DFT results

## SrSn2Se4 (Fdd2), on the r2SCAN+rVV10 structure
G0W0@HSE06 results
remark: it relaxed far from the starting structure
theoretical least direct gap: 2.40 eV

## LiLa2PtO6 (P2_1/c)
HSE06 results
theoretical least direct gap: 0.97 eV

## SrAlTaO5 (C2/c)
HSE06 results
theoretical least direct gap: 5.66 eV

## AgTi2(PO4)3 (R-3c)
HSE06 results
theoretical least direct gap: 3.76 eV
theoretical band gap with spin-orbit coupling: 3.65 eV

## CaCoN3 (C2/m)
r2SCAN results
theoretical least direct gap: 0.55 eV

## RbK2Gd(PO4)2 (P-3m1)
r2SCAN results
theoretical least direct gap: 4.63 eV

## NiCo2Ti3(PO4)6 (R3)
HSE06 results
theoretical least direct gap: 3.64 eV

## K6O2IBr (P4/mmm)
HSE06 results
theoretical least direct gap: 2.28 eV
theoretical band gap with spin-orbit coupling: 2.27 eV
theoretical least direct gap with spin-orbit coupling: 2.27 eV

## Na-ordered P2-NaCo2O4 (Pmmn)
r2SCAN+U results
theoretical least direct gap: 1.32 eV

## NdTiSbO6 (P-1)
HSEsol results
remark: 4f levels left out
theoretical least direct gap: 4.53 eV

## V3O5F (P2_1)
HSE06 results
theoretical least direct gap: 1.29 eV

## CsAmCl6 (R-3m)
HSE06 results
theoretical least direct gap: 1.50 eV

## K2AgZnBr5 (Cmc21)
HSE06 results
theoretical least direct gap: 3.39 eV
theoretical band gap with spin-orbit coupling: 3.37 eV

## BaSr5As4 (C2/m)
HSE06 results
theoretical least direct gap: 0.61 eV
theoretical band gap with spin-orbit coupling: 0.50 eV

## TiP2S6 (Fdd2)
r2SCAN+rVV10 results
theoretical least direct gap: 1.61 eV

## MgSiP2 (Pna2_1)
GW (G0W0@r2SCAN) results
theoretical least direct gap: 3.01 eV
quasiparticle weight at valence top: 0.76
quasiparticle weight at conduction bottom: 0.79
observed: MgSiP2 (chalcopyrite, I-42d): band gap 2.03 eV (298 K, pseudodirect, E perpendicular to c, photoconductivity)

## Zn2Fe(PO4)2·4H2O (P2_1/c)
HSE06 results
theoretical least direct gap: 3.76 eV

## NASICON-type KZr2(AsO4)3
HSE06 results
theoretical least direct gap: 6.28 eV
theoretical band gap with spin-orbit coupling: 6.28 eV

## ZnH4As2O8 (Fdd2)
r2SCAN results
theoretical least direct gap: 4.27 eV

## Rb2BeO2 (P21/c)
HSE06 results
theoretical least direct gap: 4.38 eV
theoretical band gap with spin-orbit coupling: 4.29 eV

## W4O4(PO4)5 (Cc)
HSE06 results
theoretical least direct gap: 1.29 eV

## Lu3YN4 (P6_3/mmc)
HSE06 results
theoretical least direct gap: 2.04 eV
theoretical band gap with spin-orbit coupling: 1.55 eV

## CsTl(SeO4)2 (R-3)
HSE06 results
theoretical least direct gap: 4.00 eV
theoretical band gap with spin-orbit coupling: 3.86 eV
theoretical least direct gap with spin-orbit coupling: 3.99 eV

## BaDy2O4 (Pnma)
HSE06 results
remark: 4f levels left out
theoretical least direct gap: 4.75 eV